Computed values

| compound | space group | functional | result |
|---|---|---|---|
| scheelite-type LiEuF<sub>4</sub> | - | r2SCAN meta-GGA | energy separation to the next conduction band of the same spin 3.74 eV; separation of the two highest valence bands in the VBM spin channel 0.00 eV |
| RbGd(SO<sub>4</sub>)<sub>2</sub>·H<sub>2</sub>O | P2<sub>1</sub>/c, #14 | r2SCAN meta-GGA | energy separation to the next conduction band of the same spin 0.00 eV; energy of the opposite-spin conduction band minimum above the CBM 1.46 eV; m<sub>h</sub> 31 m_0; m*<sub>DOS</sub>,h 15 m_0; effective DOS N<sub>v</sub> (T = 300 K) 1.5e+21 per cm³; separation of the two highest valence bands in the VBM spin channel 0.00 eV |